BaSrBe2Cl8 (space group R-3) | r2SCAN+rVV10 | formation energy -2.33 eV/atom